Computed values

Crystal & Space group & Functional & Remark & Result \\
\hline
cubic intermetallic CoFe$_{7}$ & Fm$\bar{3}$m & rVV10 & doubtful & unit cell volume (32 atoms) 344.1 Å³ \\
orthorhombic titanium molybdenum nitride Ti$_{7}$MoN$_{8}$ & Immm & DFT-r2SCAN & - & unit cell volume (Z = 4) 611.2 Å³; volume per atom 9.550 Å³ \\